Calculated properties

DFT-r2SCAN gives PtRhSr2 (Amm2) a volume of the unit cell of 221.9 Å³ and a number of atoms in the cell of 8.
DFT-PBEsol gives Ca5In4Sn (P4/mmm) a conventional cell volume (10 atoms) of 273.3 Å³.
DFT-HSE06 predicts that Al2In2BP5 (Cm) has a volume of the conventional unit cell (20 atoms) of 403.9 Å³.
DFT (LDA) gives Sn3Ag (P-6m2) a unit-cell volume of 92.34 Å³ and a number of formula units Z of 1.
PET-OMAD-S (machine-learned potential) gives ordered Hf0.5Zr0.5Ag (P4mm) a volume of the conventional unit cell of 76.34 Å³ and a number of atoms in the cell of 4.
r2SCAN+U predicts that clinopyroxene NiCaGe2O6 has a unit cell volume (Z = 4) of 471.2 Å³.
DFT-PBEsol predicts that Hf3Pb4O10 (I4/mmm) has a volume of the unit cell (34 atoms) of 489.8 Å³.
DFT-r2SCAN predicts that Sc2SrBa2O6 (I4/mmm) has a unit-cell volume of 351.6 Å³, a number of atoms in the cell of 22 and a volume per atom of 15.98 Å³.
DFT (LDA) predicts that LaBa2SbO6 (R-3) has a cell volume (hexagonal axes, Z = 3) of 465.8 Å³.
r2SCAN+U gives V3Ni2AgCa2O12 (P2_1/c) a cell volume V (80 atoms) of 996.8 Å³.
DFT-r2SCAN predicts that In2SiO5 (I4_1/amd) has a unit cell volume of 418.2 Å³ and a number of formula units Z of 4.
r2SCAN+rVV10 predicts that Rh2Nb3As2 (Pbam) has a unit cell volume (14 atoms) of 224.4 Å³ and a volume per atom of 16.03 Å³.
GAM gives vanadium dioxide (VO2) (C2/m) a cell volume V (18 atoms) of 194.2 Å³.
DFT-PBEsol gives Sb2RuFeO6 (R3) a unit-cell volume (hexagonal axes) of 362.4 Å³ and a number of formula units Z of 3.
DFT-r2SCAN gives NiFrH (Cmcm) a volume of the unit cell of 292.3 Å³ and a number of formula units Z of 4.
GFN1-xTB (tight binding) gives B3P2As (Imm2) a unit cell volume of 148.0 Å³, a number of atoms in the cell of 12 and a volume per atom of 12.33 Å³.
DFT-r2SCAN gives CuAl (P213) a unit cell volume (8 atoms) of 106.6 Å³.
DFT-PBEsol gives Cr3Ge (Pm-3m) a cell volume of 47.29 Å³ and a number of formula units Z of 1.
PET-OMat-S+D3(BJ) (machine-learned potential) predicts that IrPTe (Pmn2_1) has a unit-cell volume (Z = 2) of 113.9 Å³.
SCAN predicts that TiZrSi4 (F222) has a cell volume of 367.3 Å³, a number of formula units Z of 4 and a volume per atom of 15.31 Å³.
DFT (LDA) gives MoSiC2 (P3m1) a cell volume (8 atoms) of 89.65 Å³ and a volume per atom of 11.21 Å³.
DFT-HSE06 gives MgNa2SiTe4 (I-42m) a volume of the unit cell (16 atoms) of 472.6 Å³ and a volume per atom of 29.54 Å³.
revPBE predicts that ordered Ta0.5Nb0.5Te4 (P422) has a unit cell volume of 311.4 Å³, a number of atoms in the cell of 10 and a volume per atom of 31.14 Å³.
DFT-PBEsol gives NiCo7Nb3Ti (R3m) a conventional cell volume (hexagonal axes) of 435.7 Å³ and a number of atoms in the cell of 36.